Computed values

compound; method; remark; result
MgRh in contact with Si(111); r²SCAN with HSE06 band edges; this method failed its lab check; "ΦBn 0.44 eV; ΦBp 0.68 eV"
Rh(001) on a TiO2-terminated SrTiO3(001) (cubic perovskite type) substrate; r²SCAN+rVV10 with HSE06 band edges; -; ΦBn 0.78 eV
Ir in contact with Cd2SeTe(110); r²SCAN with HSE06 band edges; "this method failed a lab check: a barrier's change between two contacts on one III–V crystal; this method failed a lab check: a barrier's change between two nitrides or other such compounds on Si or Ge"; "ΦBn -0.31 eV; ΦBp 1.41 eV"
ML GaTe on a Pd(111) electrode; r²SCAN+rVV10 with HSE06 band edges; this method failed a lab check: a barrier's change between two contacts, against spectra; "ΦBn 0.962 eV; ΦBp 1.16 eV"
monolayer ZrS2 on Ag(100); r²SCAN+rVV10 with HSE06 band edges; this method failed a lab check: a barrier's change between two contacts, against spectra; "ΦBn 0.304 eV; ΦBp 1.682 eV"
Co(100) [Fm-3m]/HgF2(100) [Fm-3m] stack; r²SCAN+rVV10 with HSE06 band edges; this method failed a lab check: a barrier's change between two metals on one substrate; "ΦBn 0.274 eV; ΦBp 2.21 eV"
Ti2C(100) [Fd-3m]/AlSb(100) [F-43m] stack; r²SCAN+rVV10 with HSE06 band edges; this method failed a lab check: a barrier's change between two metals on one substrate; "ΦBn 0.808 eV; ΦBp 0.746 eV"
YMg(110) [Pm-3m]/MgAs4(103) [P4_12_12] stack; r²SCAN+rVV10 with HSE06 band edges; this method failed a lab check: a barrier's change between two metals on one substrate; "ΦBn 0.56 eV; ΦBp 0.84 eV"
Cmce Ga(111) on R3m InSe(0001); r²SCAN+rVV10 with HSE06 band edges; this method failed a lab check: a barrier's change between two metals on one substrate; "ΦBn -0.22 eV; ΦBp 1.34 eV"
ScAl3(100) [Pm-3m]/Mg2NF(001) [I4_1/amd] stack; r²SCAN+rVV10 with HSE06 band edges; this method failed a lab check: a barrier's change between two metals on one substrate; "ΦBn 1.12 eV; ΦBp 2.56 eV"
TaSi2 in contact with InGaAs2(001); r²SCAN with HSE06 band edges; "this method failed a lab check: a barrier's change between two contacts on one III–V crystal; this method failed a lab check: a barrier's change between two nitrides or other such compounds on Si or Ge"; "ΦBn -0.11 eV; ΦBp 0.62 eV"
CoSi2 in contact with CdSe(10-10); r²SCAN with HSE06 band edges; "this method failed a lab check: a barrier's change between two contacts on one III–V crystal; this method failed a lab check: a barrier's change between two nitrides or other such compounds on Si or Ge"; "ΦBn 0.00 eV; ΦBp 1.42 eV"